When Mg2CoSn [P63/mmc] (+2% uniaxial strain along [11-20], other dimensions held) is calculated with r2SCAN (remark: without LO-TO splitting), the highest zone-center phonon is 283 cm-1.
We ran r2SCAN+rVV10 on amorphous Si70Ca24B6 oxynitride with 68% N (remark: a learned potential made the glass) and found that its harmonic heat capacity (500 K) is 0.930 J/(g K) and its harmonic heat capacity (600 K) is 0.990 J/(g K).
When Al2ZnMgSc4 [R-3m] is calculated with r2SCAN, the width of hyperbolic range is 0.00 eV and the mean interband ε2 from 800 to 2500 nm is 23.
When PbZnF6 [R-3] (uniaxially strained by +3% along [1-100]) is calculated with GW (G0W0 from r2SCAN), the calculated band gap is 5.1 eV.
When GaTi3CsSb4 [P6/mmm] is calculated with r2SCAN+rVV10, the shear modulus is 18 GPa and the Young's modulus is 46 GPa.
We ran r2SCAN on V2C [Pbcn] and found that its nearest neighbours (V–C) is 2.00 Å.
We ran r2SCAN+rVV10 on tetragonal Cu2S(101) grown on tetragonal CaHI(001) and found that its work of separation is 0.29 J/m², its shortest distance across is 2.93 Å and its interface dipole is 0.33 eV.
When Sn4Pt3PdS4 [Pca21] is calculated with r2SCAN+rVV10, the bulk modulus is 126 GPa.
When TiPdPt4 [Cmmm] is calculated with r2SCAN, the states at Fermi level with spin-orbit coupling is 0.68 per eV per atom.
When cubic Si(110) grown on tetragonal CuAlSe2(110) is calculated with r2SCAN+rVV10, the work of separation is 1.90 J/m², the shortest distance across is 2.24 Å and the interface dipole is 0.32 eV.
When In2CaS4 [P4122] is calculated with r2SCAN, the bulk modulus is 68 GPa.
We ran r2SCAN+rVV10 with HSE06 band edges on Al on Mg's site in Sr2MgAs2 [Cmc21] (in the growth that favours it most) and found that its formation energy with Fermi level at valence band top (charge +1) is -0.72 eV, its formation energy with Fermi level at valence band top (charge 0) is 1.10 eV and its formation energy with Fermi level at valence band top (charge -1) is 3.18 eV.
When Zr(Sc) in ScYO3 [P63cm] (under the most favorable growth conditions for the defect) is calculated with r2SCAN with HSE06 band edges, the formation energy with Fermi level in mid gap is -1.32 eV.
We ran r2SCAN+rVV10 on AsTe [P-3m1] (remark: has imaginary modes; without LO-TO splitting) and found that its highest zone-center phonon is 229 cm-1.
We ran r2SCAN on Al4SrBaO8 [Imm2] (600 K) and found that its lattice thermal conductivity (a) is 2.4 W/(m K), its lattice thermal conductivity (b) is 2.3 W/(m K) and its lattice thermal conductivity (c) is 2.2 W/(m K).
When Fe2Ti3SbP6O24 [P1] is calculated with r2SCAN+U, the mean Bader charge (Fe) is 1.58 e, the mean Bader charge (Ti) is 2.38 e, the mean Bader charge (Sb) is 2.15 e, the mean Bader charge (P) is 3.90 e and the mean Bader charge (O) is -1.49 e.
We ran r2SCAN on Au6BaGe [R-3m] and found that its bulk modulus is 87 GPa.
We ran r2SCAN on TbPaMoO6 [P42nm] and found that its volume is 14 Å³/atom.
We ran PBEsol on CdLi4N2 [R-3m] and found that its volume is 11 Å³/atom.
When PdSb2O6 [P42/mnm] is calculated with r2SCAN, the mean Bader charge (Pd) is 1.17 e, the mean Bader charge (Sb) is 3.08 e and the mean Bader charge (O) is -1.22 e.
When a Nb(Sn)-N(O) pair in tetragonal rutile SnO2 is calculated with PBE0, the transition level above valence band (+1/0) is 1.79 eV.
When CdMnOS [P4/nmm] is calculated with CHGNet 0.3.0 (machine-learned potential) (remark: not the ground state), the volume is 19 Å³/atom.
When La3RuGe2 [Pnma] is calculated with r2SCAN, the plasma frequency is 1.71 eV, the rms Fermi velocity is 2.30 ×10⁵ m/s, the resistivity times mean free path is 40.4 ×10⁻¹⁶ Ω m², the lowest plasma frequency is 0.85 eV, the highest plasma frequency is 2.55 eV and the resistivity times mean free path along best axis is 18.6 ×10⁻¹⁶ Ω m².
We ran r2SCAN on Zn2Au5Ag [Pbam] and found that its colour CIELAB (L*) is 83, its colour CIELAB (a*) is 11, its colour CIELAB (b*) is 12 and its colour CIELAB (C*) is 17.